iron aluminum silicide (Fe4AlSi3) (Im-3m), spin-orbit: if heavy by phonons alone in r2SCAN, at 300 K -> phonon-limited resistivity at 300 K 4.14 μΩ cm, mean free path of electrons at 300 K in r2SCAN, with any correction for spin-orbit coupling 41.0 nm
Sc-Ti-Ru compound ScTi2Ru3 (P4/mmm), spin-orbit: if heavy by phonons alone in r2SCAN, at 300 K -> phonon-limited resistivity at 300 K 4.85 μΩ cm, mean free path of electrons at 300 K in r2SCAN, with any correction for spin-orbit coupling 30.0 nm